First-principles data

formula	symmetry	case	theory	remark	result
CuMg30AlO32	P4/mmm	for T = 600 K	r²SCAN	-	phonon frequency at which cumulative κ_lat reaches 50% of the total 70 cm-1; phonon frequency at which cumulative κ_lat reaches 90% of the total 335 cm-1
cadmium chloride	R-3m	two-dimensional crystal, 5-layer-thick film	LDA	-	surface electron affinity χ 4.8 eV
Mo(110) on KCl(001) (rock salt structure)	-	-	r²SCAN+rVV10	this method failed a lab check: a work of adhesion's change between two substrates	ideal work of separation 0.45 J/m^2; min(W_sep, 2γ_metal) 0.45 J/m^2; Young–Dupré contact angle 150 degrees
MgInNO	Pmc21	-	LDA	-	volume 14 Å3/atom
Sr3Sc2O5Te	P4/mmm	-	r²SCAN	has imaginary modes	lowest phonon frequency ω_min (imaginary shown as negative) -69 cm-1; highest phonon frequency ω_max 820 cm-1; highest zone-center longitudinal optical phonon frequency 819 cm-1
α-W(110)/FeCo(110) junction	-	-	r²SCAN+rVV10	-	ideal work of separation 5.49 J/m^2; shortest film–substrate distance 2.54 Å; contact potential difference Φ(W) − Φ(FeCo) -0.229 eV
MgNi3O4	I4/mmm	-	r²SCAN+U	-	ρ 5.99 g/cc; energy relative to the most stable decomposition products -2 meV atom⁻¹
CaBiNiO5	P2_1/c	-	r²SCAN+U	-	electron density-of-states effective mass 3.6 m_e; Nc at 300 K 1.7e+20 per cm³; splitting between the lowest CB and the next like-spin CB 0.07 eV; hole effective mass mh* 9.4 m_e; DOS effective mass m*_DOS (holes) 9.8 m_e; effective density of states for holes at T = 300 K 7.7e+20 per cm³
TlCuPS3	P2_1/c	-	r²SCAN	-	electron density-of-states effective mass 0.97 m_e; Nc at 300 K 2.4e+19 per cm³; energy separation to the next conduction band 0.00 eV; hole effective mass mh* 4.9 m_e; DOS effective mass m*_DOS (holes) 9.3 m_e; effective density of states for holes at T = 300 K 7.2e+20 per cm³
VPt2Ga	Fm-3m	-	GGA-PBEsol	doubtful: the cell is unstable against strain in DFT	single-crystal elastic constant C11 141.7 GPa; single-crystal elastic constant C12 246.0 GPa; single-crystal elastic constant C44 63.06 GPa
Rb2PtI6	Fm-3m	-	HSE06 + SOC	-	intrinsic carrier concentration at 600 K 1.4e+16 per cm³; intrinsic carrier concentration at 900 K 5.8e+17 per cm³
Ag2CdSiSe4	I-42m	Fe_{Cd}	r²SCAN+rVV10 with HSE06 band edges	-	charge-state transition level (1+/0) referenced to the VBM 0.17 eV; charge-state transition level (1+/0) under the CBM 1.23 eV
LaMn2Rh3	P6/mmm	-	r²SCAN	-	modulus of the manganese nuclear quadrupole coupling e²Qq/h 48.2 MHz; highest-frequency Mn NQR line 14.5 MHz; Vzz(Rh) -7.30 ×10²¹ V/m²; quadrupole asymmetry parameter for rhodium 0.12
La3ZrO	Pm-3m	-	r²SCAN+rVV10	-	ρ 6.69 g/cc; energy relative to the most stable decomposition products 87 meV atom⁻¹; Fermi-level density of states 0.94 per eV per atom
Ba3Mg2Cu2P4	P-3m1	for T = 300 K	r²SCAN	-	median mean free path of heat carriers 16 nm; median speed of heat-carrying phonons 2.4 km s⁻¹; median lifetime of the phonons responsible for heat conduction 7.6 ps
YNiPt2	P4/mmm	-	r²SCAN	-	magnetization 0.092 T; spin polarisation P(EF) -69 %
V(C4O4)(OH)·3H2O	P-1	-	r²SCAN+U+rVV10	-	electron density-of-states effective mass 15 m_e; Nc at 300 K 1.5e+21 per cm³; splitting between the lowest CB and the next like-spin CB 0.02 eV; energy offset to the CBM of the other spin channel 0.88 eV; hole effective mass mh* 5.2 m_e; DOS effective mass m*_DOS (holes) 5.6 m_e
Hf2Sn2S3Se5	P3m1	Vac_{Hf}^{×} (next to 6 Se), 36-atom host supercell	rVV10	doubtful: the cell isn't fully relaxed	M_tot per cell 1.125 μB; largest on-site spin moment 0.139 μB
CsH2Br3	C2/c	-	r²SCAN+rVV10	-	volume 27 Å3/atom
Na2Sc2ZrS6	C2/m	-	r²SCAN	-	Vzz(Na) -0.29 ×10²¹ V/m²; quadrupole asymmetry parameter for sodium 0.09; modulus of the sodium nuclear quadrupole coupling e²Qq/h 0.740 MHz; highest-frequency Na NQR line 0.371 MHz; Vzz(Sc) 0.44 ×10²¹ V/m²; quadrupole asymmetry parameter for scandium 0.02
MgPdPt2O6	Cmmm	-	r²SCAN	-	largest ωLO among the polar modes 737 cm-1
VFe2Co	Fm-3m	-	r²SCAN	-	nearest-neighbour bond length d(Fe–Co) 2.50 Å; nearest-neighbour bond length d(V–Fe) 2.50 Å
single-layer germanium monosulfide on a tantalum nitride (110) electrode	-	-	r²SCAN+rVV10	the sheet didn't stay whole	work of separation without relaxation 3.02 J/m^2; equilibrium interlayer distance deq 2.15 Å; work function Φ of the contact 4.59 eV; vacuum level with the sheet relative to that without it -0.431 eV
Y4AlGaSn4	Pmmm	superlattice period 1 + 1	MS0	doubtful: it includes the strain energy of another functional's geometry	E_form -0.7 eV atom⁻¹
W3Cr2	P4/mmm	-	PET-OMat-S (machine-learned potential)	-	single-crystal elastic constant C44 107.7 GPa; polycrystalline Poisson's ratio ν (Hill average) 0.304; polycrystalline P-wave velocity 5.358 km s⁻¹; isotropic aggregate VS 2.843 km s⁻¹; Debye temperature derived from elastic moduli 389.1 K
Fe2Pd9Sb	P4/mmm	-	r²SCAN	-	avg. Bader vol. (Fe) 10.9 Å³; avg. Bader vol. (Pd) 15.7 Å³; avg. Bader vol. (Sb) 16.9 Å³
Sr2AlTaO6	I4/m	-	HSE06	-	frequency of the lowest Γ-point optical mode (negative values denote imaginary frequencies) 45.74 cm-1
K2CaHgBr6	R3	-	r²SCAN+rVV10	-	E_form -1.6 eV atom⁻¹
Mg3MnSe4	Pmn2_1	-	HSE06	-	optical dielectric constant 4.49; refr. index 2.12; birefringence Δn 0.028; optical reflectivity at photon energies below Eg 0.129; electronic polarizability αe 26.5 Å³ per formula unit
Ag3Ga4	C2/m	-	r²SCAN	-	interband imaginary permittivity ε″ at 0.5 eV 121; interband imaginary permittivity ε″ at 0.75 eV 88; interband imaginary permittivity ε″ at 1 eV 66; interband imaginary permittivity ε″ at 1.25 eV 50; interband imaginary permittivity ε″ at 1.5 eV 40; interband imaginary permittivity ε″ at 2 eV 29
In2Ti9N8	P-3m1	-	r²SCAN	-	rigidity modulus 127 GPa; Young's modulus 317 GPa
Zr2AuZn(110) surface	P4/mmm	4.4 Å thick film	r²SCAN	-	average DOS within approximately ±0.2 eV of the Fermi level 1.755 states/eV per atom